DFT results

r2SCAN, with HSE06's ε∞ gives FeZrSbO₆ (P2₁/c, monoclinic) a static dielectric constant of 21.4.
r²SCAN gives Ta3WB4 (Pm) a modulus of rigidity of 222 GPa, a Young's modulus E of 539 GPa, a Poisson's coefficient ν of 0.21, a theoretical density of 14.5 g/cm^3, an incompressibility K of 315 GPa and a universal elastic anisotropy index of 0.08.
r²SCAN predicts that the (110) face of tantalum manganese silicide (TaMn₂Si) (Fm-3m, cubic) (d_slab = 8.2 Å) has a calculated band gap of 0.00 eV.
r2SCAN+U+rVV10 predicts that chromium ruthenium oxide (Cr₂Ru₂O₁₁) (R32, rhombohedral) has a bulk modulus of 34 GPa.
GGA-PBEsol predicts that barium cadmium oxide (Ba₂CdO₃) (C2/c, monoclinic) (remark: without LO-TO splitting) has an ω_max(Γ) of 554 cm⁻¹.
r2SCAN+rVV10 predicts that HgGeAsBr (P3m1) has a minimum Ge–As interatomic distance of 2.46 Å, a minimum Hg–Ge interatomic distance of 2.51 Å and a minimum Hg–Br interatomic distance of 2.82 Å.
r²SCAN gives Ca₃SbBO₃ (P6₃/mmc, hexagonal) a modulus of rigidity of 45.7 GPa, a Young's modulus E of 112 GPa, a Poisson's coefficient ν of 0.22, a theoretical density of 3.43 g/cm^3, an incompressibility K of 65.4 GPa and a universal elastic anisotropy index of 0.22.
r2SCAN+rVV10 and r2SCAN predicts that cesium silver vanadium sulfide (Cs₂AgVS₄) (Fddd, orthorhombic) has a frequency of the strongest IR mode of 450 cm⁻¹, an I_IR of the strongest band of 547 km/mol, a sum of infrared (IR) band intensities of 1325 km/mol and a highest polar LO phonon frequency of 479 cm⁻¹.
HSE06 + spin-orbit coupling gives electrons in gallium tin selenide (Ga₂SnSe₄) (Cccm, orthorhombic) a peak thermoelectric power factor per relaxation time at 300 K of 15 ×10¹⁰ W/(m K² s), a peak thermoelectric power factor per relaxation time at 600 K of 38 ×10¹⁰ W/(m K² s) and a peak thermoelectric power factor per relaxation time at 900 K of 52 ×10¹⁰ W/(m K² s).
r²SCAN gives Pt3Be2Zn (P4/mmm) a magnetization M of 0.00 μB/atom.
r²SCAN gives Y₂Si(PO₄)₂(P₂O₇) (P2₁2₁2, orthorhombic) a Frohlich constant for electrons of 2.62, an electron polaron binding energy of 187 meV, a polaronic electron mass of 0.95 mₑ, an α_h of 8.01 and a ⟨ħω_LO⟩ of 69 meV.
r²SCAN predicts that calcium silver zinc fluoride (CaAg₂ZnF₈) (P-1, triclinic) has a cell volume per atom of 14.3 Å³ per atom.
r2SCAN+U+rVV10 gives CsGeVI₆ (C2, monoclinic) a cell volume per atom of 45.0 Å³ per atom.
HSE06+BSE predicts that indium niobium oxide (InNbO₄) (Pnc2, orthorhombic) (+2.4% biaxial strain in (001), no Poisson relaxation) has a binding energy E_bind of the lowest momentum-direct exciton of 0.479 eV and a refractive index at 589 nm including excitonic effects of 2.349.
r2SCAN and r2SCAN+rVV10 predicts that Bi₂SeS₂ (R-3m, rhombohedral) has a high-frequency dielectric constant of 12.9, an ionic permittivity of 45.2, a real part of the refractive index of 3.60, a refractive index anisotropy (Δn) of 0.943, a reflectance in the transparent region below the gap of 0.319 and an optical polarizability of 25.9 Å³ per formula unit.
r2SCAN+rVV10 predicts that BiRhTe (P213) has a theoretical density of 10.42 g/cm^3, a signed distance to the hull of all other phases (positive above) of -79 meV/atom and a cohesive energy E_c of 4.03 eV/atom. Experiment gives BiRhTe (pyrite type) a density of 10.61 g/cm³ (298 K, X-ray density).